Crystal; Space group; Method; Lowest optical phonon at the zone centre (negative if imaginary) [cm⁻¹]
trigonal TiNb2Au9; P-3m1; r2SCAN; 36.06
orthorhombic Ru2CuAl3; Cmmm; r2SCAN; 139.2